First-principles data

Sr3S2Te [P-3m1, trigonal] by PBEsol => lowest optical phonon frequency at Γ (imaginary shown as negative) 76.90 cm^-1, one-third of the trace of the high-frequency dielectric tensor 5.469, average lattice thermal conductivity at 300 K 3.956 W/m-K, lattice thermal conductivity perpendicular to the c axis at 300 K 3.823 W/m-K, c-axis lattice thermal conductivity at 300 K 4.221 W/m-K, isotropic average of the lattice thermal conductivity tensor at 300 K in the absence of isotopic disorder 4.001 W/m-K
Ca3Au3Al [C2/m, monoclinic] by r2SCAN => average Bader charge of Ca 1.40 e, average Bader charge of Au -1.84 e, average Bader charge of Al 1.33 e
K8TiP4 [Fd-3m] by r2SCAN+rVV10 => ΔH_f -0.58 eV per atom
Al2CS [I-42d, tetragonal] by PBEsol => mean atomic volume 15.2 Å³/atom
Ge2BiO3 [C2/m, monoclinic] by SevenNet-0 (machine-learned potential) (remark: doubtful: it includes the strain energy of another functional's geometry) => ΔH_f -1.05 eV per atom
YPdCd [P-62m, hexagonal] by optPBE-vdW (remark: doubtful: it includes the strain energy of another functional's geometry) => ΔH_f -0.71 eV per atom
a-HfO2–SiO2 (70 mol% HfO2, 30 mol% SiO2) by r2SCAN+rVV10 (remark: a learned potential made the glass) => volumetric mass density 7.177 g/cm^3, E-modulus 124.731 GPa, average cation coordination number 5.620, mean bond distance 1.999 Å, formation energy -3.475 eV per atom
Y4OsBr4 [C2/c], at 300 K by r2SCAN+rVV10 => cubic-to-harmonic force ratio in percent at classical thermal displacements 15, percentage contribution of four-phonon processes to the scattering of heat-carrying phonons 5, wave-like tunneling share of κ_L in percent 10
Y2NiRu [Fm-3m, cubic] by r2SCAN => bare Drude plasma energy 4.12 eV, lowest bulk plasmon energy 10.93 eV, −Re(ε)/Im(ε) at a wavelength of 633 nm 0.21, solar-weighted absorptance of an optically thick sample 42 %, VLT (10 nm film) 36 %, mean imaginary part of the interband dielectric function from 800 to 2500 nm 43
GeP2S6 [R3, rhombohedral], free carriers (electrons) by HSE06 with spin–orbit coupling => absolute Seebeck coefficient S(T = 300 K) at doping level N = 1e+18 cm⁻³ -392 uV/K, absolute Seebeck coefficient S(T = 300 K) at doping level N = 1e+19 cm⁻³ -210 uV/K, absolute Seebeck coefficient S(T = 300 K) at doping level N = 1e+20 cm⁻³ -128 uV/K, absolute Seebeck coefficient S(T = 300 K) at doping level N = 1e+21 cm⁻³ -75 uV/K
thallium(III) phosphate (TlPO4) [Cmcm, orthorhombic] by PET-OMAD-S (machine-learned potential) => lowest optical phonon frequency at Γ (imaginary shown as negative) -46.89 cm^-1
RbNaRu2O8 [P2/c, monoclinic] by r2SCAN => m_h* (10° from c*) 7.3 mₑ, m* of holes at 10° from the a-axis 16 mₑ
RbVF4·2H2O [C2/c, monoclinic] by r2SCAN+U => phonon cut-off frequency ν_max 3359 cm^-1, maximum ω_LO(Γ) 3359 cm^-1, phonon band centre 763 cm^-1, θ_D (from mean phonon frequency) 1463 K, widest gap in the phonon density of states 1539 cm^-1, energy of zero-point lattice vibrations 141.9 meV per atom
LaCu4As3 [P4/mmm, tetragonal] by r2SCAN => bulk modulus B 97 GPa
C3H3AgN2O3S [P21/c] by r2SCAN+rVV10 => first-order pressure coefficient of the electronic gap -61.5 meV/GPa, theoretical bandgap volume deformation potential α_V 1.53 eV, theoretical volume deformation potential of the minimum direct band gap 1.91 eV, bulk modulus B 25.0 GPa
Tl2CaGeBr6 [R3, rhombohedral] by r2SCAN+rVV10 => theoretical band gap 3.42 eV
MAX-phase Zr2InN(0001)/trigonal ZrSe2(0001) interface by r2SCAN+rVV10 with HSE06 band edges (remark: this method failed a lab check: a barrier's change between two metals on one substrate) => n-type SBH 0.156 eV, p-type SBH 0.690 eV
W3Au [Pm-3n, cubic], +0.8% uniaxial strain along [111] by AM05 (remark: doubtful) => D(E) averaged from about 0.2 eV below to about 0.2 eV above E_F 0.624 states/eV per atom
AgGaAl2 [P4/mmm, tetragonal] by r2SCAN => ε″ (interband, 0.5 eV) 105, ε″ (interband, 0.75 eV) 41, ε″ (interband, 1 eV) 50, ε″ (interband, 1.25 eV) 69, ε″ (interband, 1.5 eV) 44, ε″ (interband, 2 eV) 24
NiPdSi [P-62m, hexagonal] by MACE-MPA-0 (machine-learned potential) (remark: doubtful: the cell and its end members may not have kept one structure) => alloy formation enthalpy from the P-62m parent compounds Pd2Si and Ni2Si 106.6 meV per atom
PtC10N2H8Cl2F2 [P-1, triclinic] by r2SCAN+rVV10 => E_hull 280 meV per atom, E_coh 4.92 eV per atom, ρ_calc 2.68 g/cm^3, formation enthalpy with spin-orbit coupling -0.278 eV per atom
BaPtAl3 [I4mm, tetragonal] by r2SCAN => ΔH_f -0.65 eV per atom
Cu2GaSe2S [Cc, monoclinic] by r2SCAN => average Bader charge of Cu 0.53 e, average Bader charge of Ga 1.11 e, average Bader charge of Se -0.67 e, average Bader charge of S -0.82 e
Co3TeO8 [P63mc, hexagonal] by r2SCAN+U => E_hull 88 meV per atom, ρ_calc 5.86 g/cm^3, formation enthalpy with spin-orbit coupling -1.046 eV per atom
AgCrF6 [P-1, triclinic] by r2SCAN with spin–orbit coupling => net spin magnetization 0.12 T
1:2 ordered perovskite barium calcium tantalate, valence-band holes by r2SCAN with spin–orbit coupling => maximum PF/τ at 300 K 32 ×10¹⁰ W/(m K² s), maximum PF/τ at 600 K 46 ×10¹⁰ W/(m K² s), maximum PF/τ at 900 K 51 ×10¹⁰ W/(m K² s)
Pt4Cu5Ge [P-1], neutral Pt vacancy (next to 7 Cu, 2 Ge and 3 Pt), 30-atom cell by HISS => D(E) averaged from about 0.4 eV below to about 0.4 eV above E_F 0.218 states/eV per atom
R-3c Al2O3(0001) on R-3m Ba3P2O8(0001) by r2SCAN+rVV10 => work of interfacial separation 1.53 J/m2, minimum interfacial distance 1.86 Å, interface dipole potential 2.31 eV
CsRuCl6 [R-3m, rhombohedral] by r2SCAN+rVV10 => spacing between the uppermost valence band and the next one of like spin 0.29 eV
aluminum monotelluride (AlTe) [P63/mmc, hexagonal], valence-band holes by r2SCAN with spin–orbit coupling (remark: The undoped crystal's own electrons and holes change the coefficient by 10 μV/K or more up to 10¹⁸ per cm³ at 900 K, and the second set's often at heavier doping and lower temperature too. Those values hang on the gap, and on giving electrons and holes the same relaxation time. r2SCAN usually makes a gap too narrow. HSE06 gives these bands a gap of 1.38 eV) => absolute Seebeck coefficient S(T = 900 K) at doping level N = 1e+18 cm⁻³ 531 uV/K, absolute Seebeck coefficient S(T = 900 K) at doping level N = 1e+19 cm⁻³ 361 uV/K, absolute Seebeck coefficient S(T = 900 K) at doping level N = 1e+20 cm⁻³ 171 uV/K
Rb3NaCe3S8 [R-3m, rhombohedral] by r2SCAN+rVV10 shifted to the HSE06 gap => RI (long-wavelength limit) 2.29, high-frequency relative permittivity 5.23, real part of the complex refractive index at 589 nm 2.81, long-wavelength Δn 0.254, refractive-index anisotropy at 589 nm 0.693, optical absorption edge at 1 μm⁻¹ (direct transitions only) 2.10 eV
triclinic magnesium pyroborate by HSE06 => maximum directional lattice thermal conductivity κ_lat at T = 300 K (BTE with HSE06 force constants) 11.13 W/m-K